Calculated properties

When ThCr2Si2-type As₂BaPd₂ is calculated with revPBE, the unit cell volume is 226.0 Å³, the number of formula units Z is 2 and the volume per atom is 22.60 Å³. We ran PET-MAD-S 1.6 (machine-learned potential) on Hf₅Se₈Zr (#1) and found that its unit cell volume is 308.8 Å³ and its number of formula units Z is 1. When I₆Pb₅S₂ (#12) is calculated with PBE, the volume of the conventional unit cell (Z = 2) is 1015 Å³ and the volume per atom is 39.02 Å³. When Cu₄S₇SeSi₂Zn₂ (#6) is calculated with HSE06, the cell volume is 299.2 Å³, the number of formula units Z is 1 and the volume per atom is 18.70 Å³.